r2SCAN gives NbZn$_3$Ga$_3$ (R$\bar{3}$m, #166) a wavelength at the reflectance minimum of 670 nm and a reflectivity at the dip of 37 %.

r2SCAN gives VAuGa (C2/m, #12) an orbital-resolved DOS at E$_F$ for V 3d (eV⁻¹ per V atom) of 0.51, an orbital-resolved DOS at E$_F$ for Au 5d (eV⁻¹ per Au atom) of 0.072, an orbital-resolved DOS at E$_F$ for Ga 4s (eV⁻¹ per Ga atom) of 0.043 and an orbital-resolved DOS at E$_F$ for Ga 4p (eV⁻¹ per Ga atom) of 0.23.